Calculations on ZrNiF6 (Fm-3m) (+1.5% biaxial strain in the (001) plane, other dimensions held) with DFT (PBEsol) yield a softest optical mode frequency at q = 0 (negative if unstable) of 50.53 cm⁻¹.
Calculations on HgLiKF6 (P312) with PET-MAD-S 1.6 (machine-learned potential) yield a softest optical mode frequency at q = 0 (negative if unstable) of 88.52 cm⁻¹.
When AlN (2H, P63mc) is measured, the thermal conductivity is 2.85 W/(cm K). When AlN (P63mc) is measured, the thermal conductivity is 170 W/(m K) (packaging material) and the thermal conductivity is 170 W/(m K) (manufacturer's data). With DFT (r2SCAN), we obtain for aluminum nitride (P42/mnm) a softest optical mode frequency at q = 0 (negative if unstable) of 129.8 cm⁻¹, a directionally averaged lattice thermal conductivity κ_L at 300 K of 248.4 W/m-K, a lattice contribution to the thermal conductivity normal to the c axis at 300 K of 214.9 W/m-K, a c-axis component of the lattice thermal conductivity tensor at 300 K of 315.6 W/m-K and a mean κ_lat of the monoisotopic crystal at T = 300 K of 248.7 W/m-K.
Calculations on Al2GaC (P63/mmc) with DFT (PBEsol) yield a softest optical mode frequency at q = 0 (negative if unstable) of 41.01 cm⁻¹.
Calculations on PdPtSe4 (C2/m) (-1.5% biaxial strain in the (100) plane) with r2SCAN+D3(BJ) yield a softest optical mode frequency at q = 0 (negative if unstable) of 89.16 cm⁻¹.
With hybrid DFT (HSE06), we obtain for WMo3N2 (Pmm2) (+2% uniaxial strain along [001]) a softest optical mode frequency at q = 0 (negative if unstable) of 131.5 cm⁻¹.
Calculations on InSc3O (Pm-3m) with DFT (PBEsol) yield a softest optical mode frequency at q = 0 (negative if unstable) of 153.2 cm⁻¹, an electron-phonon coupling parameter of 0.278 and a mean free path of electrons at 300 K of 5.862 nm.
Calculations on MoTiSSe3 (P3m1) (+1.6% biaxial strain in the (0001) plane, other dimensions held) with rVV10 yield a softest optical mode frequency at q = 0 (negative if unstable) of 21.36 cm⁻¹.
Calculations on Ni3RhLu2 (R-3m) with DFT (PBEsol) yield a softest optical mode frequency at q = 0 (negative if unstable) of 98.24 cm⁻¹.
With GAM, we obtain for TaLaCa2Se6 (R-3) a softest optical mode frequency at q = 0 (negative if unstable) of -60.45 cm⁻¹.
With PET-OMat-S (machine-learned potential), we obtain for L10 CuAu (P4/mmm) (-2.4% uniaxial strain along [001], other dimensions held) a softest optical mode frequency at q = 0 (negative if unstable) of 161.2 cm⁻¹.
With hybrid DFT (HSE06), we obtain for CuKO (I4/mmm) (+3% biaxial strain in the (001) plane, other dimensions held) a softest optical mode frequency at q = 0 (negative if unstable) of 65.64 cm⁻¹.
With hybrid DFT (HSE06), we obtain for MoFr2OBr5 (I4mm) a softest optical mode frequency at q = 0 (negative if unstable) of 13.80 cm⁻¹.
With r2SCAN+D3(BJ), we obtain for hafnium trisulfide (P21/m) (+4.5% uniaxial strain along [010], other dimensions held) a softest optical mode frequency at q = 0 (negative if unstable) of 70.50 cm⁻¹.
With DFT (PBEsol), we obtain for AgSrO2 (P4/mmm) (+1.6% uniaxial strain along [001]) a softest optical mode frequency at q = 0 (negative if unstable) of 91.05 cm⁻¹.
Calculations on HfAl2MgO6 (R3) (on the lattice of MgGa2HfO6) with DFT (r2SCAN) yield a softest optical mode frequency at q = 0 (negative if unstable) of 176.6 cm⁻¹.
Calculations on Sb4N6O (Pnnm) with r2SCAN+D4 yield a softest optical mode frequency at q = 0 (negative if unstable) of -28.54 cm⁻¹, an average ε_∞ of 4.449 and a zero-frequency electronic refractive index (directional average) of 2.109.
Calculations on BaSrPtGe (R3m) with MACE-MPA-0 (machine-learned potential) yield a softest optical mode frequency at q = 0 (negative if unstable) of 55.38 cm⁻¹.
Calculations on Zn3Cd2Se2Te3 (R3m) with DFT (PBEsol) yield a softest optical mode frequency at q = 0 (negative if unstable) of 22.51 cm⁻¹, a directionally averaged lattice thermal conductivity κ_L at 300 K of 3.314 W/m-K, a lattice contribution to the thermal conductivity normal to the c axis at 300 K of 3.780 W/m-K and a mean κ_lat of the monoisotopic crystal at T = 300 K of 3.368 W/m-K.
Calculations on GeRu2O6 (P-31m) (on the lattice of PbRu2O6) with DFT (PBEsol) yield a softest optical mode frequency at q = 0 (negative if unstable) of -186.5 cm⁻¹.
Calculations on Sr3PBr3 (Pm-3m) (on the lattice of Ca3PBr3) with DFT (r2SCAN) yield a softest optical mode frequency at q = 0 (negative if unstable) of -25.73 cm⁻¹, an average ε_∞ of 4.736 and a birefringence (n_e − n_o) of 0.000.
Calculations on Cu2ScCaGe2 (P-3m1) with DFT (PBEsol) yield a softest optical mode frequency at q = 0 (negative if unstable) of 50.49 cm⁻¹.
Calculations on ZrS2Br2 (C2/m) (+2% biaxial strain in the (001) plane) with r2SCAN+D3(BJ) yield a softest optical mode frequency at q = 0 (negative if unstable) of 59.02 cm⁻¹.
With SevenNet-l3i5 (machine-learned potential), we obtain for Bi2Ni2LaBa (P-3m1) a softest optical mode frequency at q = 0 (negative if unstable) of 26.79 cm⁻¹.
Calculations on AgGaI4 (I-4) with MACE-MPA-0 (machine-learned potential) yield a softest optical mode frequency at q = 0 (negative if unstable) of 23.68 cm⁻¹.
Calculations on NbWSSe3 (P3m1) (+0.8% biaxial strain in the (0001) plane) with r2SCAN+D3(BJ) yield a softest optical mode frequency at q = 0 (negative if unstable) of 22.64 cm⁻¹.
Calculations on Li4B4TeSSe6 (P1) with PET-OMAD-S (machine-learned potential) yield a softest optical mode frequency at q = 0 (negative if unstable) of 45.16 cm⁻¹.
With MACE-MPA-0 (machine-learned potential), we obtain for HfRh2Pt (P4/mmm) a softest optical mode frequency at q = 0 (negative if unstable) of 108.3 cm⁻¹.
Calculations on MoNb3W4 (Cm) (+1.5% biaxial strain in the (001) plane) with DFT (PBEsol) yield a softest optical mode frequency at q = 0 (negative if unstable) of 139.8 cm⁻¹.
With DFT (PBEsol), we obtain for KSrIrH6 (F-43m) a softest optical mode frequency at q = 0 (negative if unstable) of 111.7 cm⁻¹, an average ε_∞ of 3.644, a zero-frequency electronic refractive index (directional average) of 1.909 and a birefringence (n_e − n_o) of 0.000.
With DFT (PBEsol), we obtain for Cu3Nb (P63/mmc) a softest optical mode frequency at q = 0 (negative if unstable) of -48.73 cm⁻¹.
With DFT-LDA, we obtain for tetrabromosilane (I-42m) (at 2 GPa) a softest optical mode frequency at q = 0 (negative if unstable) of 62.25 cm⁻¹.